[DFT-r2SCAN] tetragonal Nb4NiSi [P4/mcc, No. 124]: heat capacity at 50 K and constant volume = 27.0 J/(mol K), heat capacity at 100 K and constant volume = 79.2 J/(mol K), heat capacity at 200 K and constant volume = 123.0 J/(mol K), heat capacity at 298 K and constant volume = 136.2 J/(mol K), heat capacity at 600 K and constant volume = 145.8 J/(mol K), heat capacity at 1000 K and constant volume = 148.2 J/(mol K)
[r2SCAN+rVV10] SiSeS [Cmmm]: S_vib(50 K) = 12.0 J/(mol K), S_vib(100 K) = 30.6 J/(mol K), S_vib(200 K) = 61.5 J/(mol K), S_vib(298 K) = 85.2 J/(mol K), S_vib(600 K) = 132.9 J/(mol K), S_vib(1000 K) = 169.8 J/(mol K)
[PBEsol+DMFT] orthorhombic Co3Ni3Pt2 [Pmmn, No. 59], 2/2 superlattice: electronic specific heat coefficient Cel/T = 140.40 mJ/(mol K²)
[DFT-r2SCAN] orthorhombic Ga4Ru3Sc [Pmma, No. 51]: ΔE_hull = 87 meV atom⁻¹, cohesive energy = 4.70 eV atom⁻¹, density of states at the Fermi level = 0.40 per eV per atom, γ_band = 7.52 mJ/(mol K²), mass per unit volume = 8.93 g/cm3
[DFT-r2SCAN] orthorhombic AuBa2Mg [Amm2, No. 38]: ΔE_hull = 68 meV atom⁻¹, cohesive energy = 2.69 eV atom⁻¹, density of states at the Fermi level = 0.75 per eV per atom, γ_band = 7.08 mJ/(mol K²), mass per unit volume = 5.34 g/cm3, formation energy with SOC = -0.395 eV atom⁻¹
[PBEsol+DMFT] NbV5N3 [Cm]: electronic specific heat coefficient Cel/T = 14.661 mJ/(mol K²)
[PBEsol+DMFT] tetragonal Cu2RhTi [I4/mmm, No. 139]: electronic specific heat coefficient Cel/T = 4.476 mJ/(mol K²)
[DFT-r2SCAN] Sc4MgZn3 [R-3m]: ΔE_hull = 12 meV atom⁻¹, cohesive energy = 3.09 eV atom⁻¹, density of states at the Fermi level = 0.74 per eV per atom, γ_band = 14.08 mJ/(mol K²), mass per unit volume = 4.27 g/cm3
[DFT-r2SCAN] orthorhombic Ag2Au2CuZn [Pmc2_1, No. 26]: ΔE_hull = 20 meV atom⁻¹, cohesive energy = 3.09 eV atom⁻¹, density of states at the Fermi level = 0.23 per eV per atom, γ_band = 3.18 mJ/(mol K²), mass per unit volume = 12.89 g/cm3, formation energy with SOC = -0.100 eV atom⁻¹
[r2SCAN+rVV10] Hg4BeSe5 [I-4]: heat capacity at 50 K and constant volume = 116 J/(mol K), heat capacity at 100 K and constant volume = 179 J/(mol K), heat capacity at 200 K and constant volume = 221 J/(mol K), heat capacity at 298 K and constant volume = 235 J/(mol K), heat capacity at 600 K and constant volume = 245 J/(mol K), heat capacity at 1000 K and constant volume = 248 J/(mol K)
[PBEsol+DMFT] NbZn2Ge [P4/mmm]: electronic specific heat coefficient Cel/T = 5.644 mJ/(mol K²)
[r2SCAN, harmonic] rhombohedral Ag4Al3Cd2 [R3m, No. 160]: ω_upper/ω_lower of the lowest phonon gap (r2SCAN, 1 if none) = 1, r2SCAN zero-point vibrational energy = 25.2 meV atom⁻¹, r2SCAN vibrational entropy at 298 K = 354.6 J/(mol K)